First-principles data

K2AgAuS2 (C2/m), (010) surface, 12.6 Å film | r²SCAN+D4 | surface electron affinity (EA): 2.25 eV
SrWO4 (P2/c), (010) surface, 5.8 Å film | HISS | surface electron affinity (EA): 1.73 eV
(001) orthorhombic CoCs2F6K surface (Immm, orthorhombic), terminated by KCoF4 over F, from the bulk band edges | r²SCAN+U | surface electron affinity (EA): 4.58 eV
(110) orthorhombic BNa2O5U surface (Cmcm, orthorhombic), terminated by O over U, from the bulk band edges | HSE | surface electron affinity (EA): 1.58 eV
(010) orthorhombic Bi2Cs2Pd surface (Cmcm, orthorhombic), terminated by Cs over Cs and 2 Bi, from the bulk band edges | HSE | surface electron affinity (EA): 1.64 eV
Hf2N2Se (P63/mmc), (11-20) surface, 7.2 Å film | GGA-PBEsol | surface electron affinity (EA): 4.33 eV
(010) monoclinic MnS2Se2TiV surface (Cm, monoclinic), terminated by MnS2Se2TiV over MnS2Se2TiV, from the bulk band edges | r²SCAN | surface electron affinity (EA): 4.98 eV
(10-1) monoclinic Ca5O6V surface (C2/m, monoclinic), terminated by Ca5O6V over Ca5O6V, from the bulk band edges | HSE | surface electron affinity (EA): -0.58 eV
(010) rhombohedral ordered Sn0.5Ge0.5Se0.5Te0.5 surface (R3m, rhombohedral), t_film = 4.2 Å | HISS | surface electron affinity (EA): 3.73 eV
(11-20) rhombohedral AlBN2 surface (R3m, rhombohedral), t_film = 7.1 Å | LAK | surface electron affinity (EA): 2.34 eV
(01-12) rhombohedral Ca2O16Zr7 surface (R-3, rhombohedral), terminated by O over O, O, Zr and Ca, from the bulk band edges | HSE | surface electron affinity (EA): 2.63 eV
(100) triclinic O7Sc2V2 surface (P-1, triclinic), terminated by O over O and Sc, from the bulk band edges | r²SCAN+U | surface electron affinity (EA): 3.65 eV
(110) tetragonal F7Rb3Ti surface (P4/mbm, tetragonal), terminated by half a layer of Rb2F2 over Rb, from the bulk band edges | r²SCAN | surface electron affinity (EA): 2.44 eV
(10-10) rhombohedral F3Ir surface (R-3c, rhombohedral), terminated by F3Ir over F3Ir, from the bulk band edges | r²SCAN | surface electron affinity (EA): 4.78 eV
Pb2CdS3 (Imm2), (100) surface, 4.2 Å film | HSE | surface electron affinity (EA): 3.03 eV
(001) orthorhombic BaS4Y2 surface (Pnma, orthorhombic), terminated by S over BaS, from the bulk band edges | HSE | surface electron affinity (EA): 3.51 eV
Tl2ReCl6 (Fm-3m), (111) surface, 22.5 Å film | r²SCAN (remark: not the ground state) | surface electron affinity (EA): 4.58 eV
(010) monoclinic La2MgO6Ti surface (P21/c, monoclinic), terminated by 2 O over La, from the bulk band edges | HSE | surface electron affinity (EA): 2.23 eV
(001) orthorhombic AgNbRb2S4 surface (Fddd, orthorhombic), terminated by Rb over 2 S, from the bulk band edges | HSE | surface electron affinity (EA): 2.17 eV
Sr4AlNbO8 (P21/c), (102) surface, ending in O over Nb, from the bulk band edges | HSE | surface electron affinity (EA): 1.60 eV
(111) half-Heusler BiNiY surface, terminated by Y over Ni, from the bulk band edges | HSE | surface electron affinity (EA): 2.84 eV
(110) tetragonal ordered PbSnS1.5Se0.5 surface (P4mm, tetragonal), t_film = 8.8 Å | HISS+SOC | surface electron affinity (EA): 3.62 eV
(10-11) rhombohedral F3Ni surface (R-3, rhombohedral), terminated by F over Ni, from the bulk band edges | r²SCAN+U (remark: The electron affinity lies outside the usual range, so it may be wrong) | surface electron affinity (EA): 8.41 eV
(100) tetragonal ordered AlP0.4Sb0.6 surface (I-4m2, tetragonal), t_film = 4.2 Å | DFT-LDA | surface electron affinity (EA): 4.08 eV